Calculated properties

Y3Pt3Al8 (C2/m)
functional: r2SCAN meta-GGA
electronic DOS at the Fermi energy: 0.31 per eV per atom

Fe3CrP4 (Pm)
functional: r2SCAN meta-GGA
electronic DOS at the Fermi energy: 0.38 per eV per atom

Y2Co2Ga3 (C2/m)
functional: r2SCAN meta-GGA
electronic DOS at the Fermi energy: 0.60 per eV per atom

Nb7B6C3 (Cmmm)
functional: r2SCAN meta-GGA
electronic DOS at the Fermi energy: 0.18 per eV per atom

Pd9NbY2 (P4/mmm)
functional: r2SCAN meta-GGA
electronic DOS at the Fermi energy: 0.14 per eV per atom

OsYbB2 (Pnma)
functional: r2SCAN meta-GGA
electronic DOS at the Fermi energy: 0.22 per eV per atom

ThMn4Cu3O12 (Im-3)
functional: r2SCAN+U
electronic DOS at the Fermi energy: 0.20 per eV per atom

Ti3Zr2Ge4 (P2_1/c)
functional: r2SCAN meta-GGA
electronic DOS at the Fermi energy: 0.61 per eV per atom

Mo6W5Sc (Immm)
functional: r2SCAN meta-GGA
electronic DOS at the Fermi energy: 0.53 per eV per atom

InPdGd (P-62m)
functional: r2SCAN meta-GGA
electronic DOS at the Fermi energy: 0.54 per eV per atom

Pd4MgY2Ge3 (P-4m2)
functional: r2SCAN meta-GGA
electronic DOS at the Fermi energy: 0.51 per eV per atom

Ba4PtCu (P2/m)
functional: r2SCAN+rVV10
electronic DOS at the Fermi energy: 0.78 per eV per atom

AuBa2Te2F2 (P-4m2)
functional: r2SCAN+rVV10
electronic DOS at the Fermi energy: 0.42 per eV per atom

In2CuPd8 (C2/m)
functional: r2SCAN meta-GGA
electronic DOS at the Fermi energy: 0.40 per eV per atom

Al9Hf2Li (P4/mmm)
functional: r2SCAN meta-GGA
electronic DOS at the Fermi energy: 0.38 per eV per atom

Sn5Rh3Y2 (Cmc2_1)
functional: r2SCAN meta-GGA
electronic DOS at the Fermi energy: 0.40 per eV per atom

RuPtSrO6 (P312)
functional: r2SCAN meta-GGA
electronic DOS at the Fermi energy: 0.46 per eV per atom

AuSrGe (Pmmm)
functional: r2SCAN meta-GGA
electronic DOS at the Fermi energy: 0.45 per eV per atom

Sc3AgO (Pm-3m)
functional: r2SCAN meta-GGA
electronic DOS at the Fermi energy: 0.75 per eV per atom

Ir6TaMg5 (Immm)
functional: r2SCAN meta-GGA
electronic DOS at the Fermi energy: 0.33 per eV per atom

Pd17Ca2 (R-3m)
functional: r2SCAN meta-GGA
electronic DOS at the Fermi energy: 1.14 per eV per atom

Sc2Ni6P5 (I4/mmm)
functional: r2SCAN meta-GGA
electronic DOS at the Fermi energy: 0.44 per eV per atom

HfPt2Cu (Pmmn)
functional: r2SCAN meta-GGA
electronic DOS at the Fermi energy: 0.37 per eV per atom

Al3PtNiCoZr3 (P-6)
functional: r2SCAN meta-GGA
electronic DOS at the Fermi energy: 0.44 per eV per atom

RuLaSi2 (P2_1/m)
functional: r2SCAN meta-GGA
electronic DOS at the Fermi energy: 0.42 per eV per atom

ZrSc5Sb6 (C2/m)
functional: r2SCAN+rVV10
electronic DOS at the Fermi energy: 0.25 per eV per atom

Co2Sm3Ge4 (C2/m)
functional: r2SCAN meta-GGA
electronic DOS at the Fermi energy: 0.46 per eV per atom

Zr4GeP2 (Cmcm)
functional: r2SCAN meta-GGA
electronic DOS at the Fermi energy: 0.32 per eV per atom

Hf2Zn3Ga3 (Pmmm)
functional: r2SCAN meta-GGA
electronic DOS at the Fermi energy: 0.24 per eV per atom

Ga2Bi5O12 (C2/m)
functional: r2SCAN meta-GGA
electronic DOS at the Fermi energy: 0.33 per eV per atom

RuRh9Pt2 (P4/mmm)
functional: r2SCAN meta-GGA
electronic DOS at the Fermi energy: 1.25 per eV per atom

Ga5Ag6Ca3 (Pmmn)
functional: r2SCAN meta-GGA
electronic DOS at the Fermi energy: 0.36 per eV per atom